{"formula": "GeSi7", "sg": "P-43m", "xc": "the Wannier-Mott model (on r²SCAN's masses and permittivity)", "remark": "by the Wannier-Mott model", "calculated excitonic binding energy entering the optical bandgap [eV]": 0.01}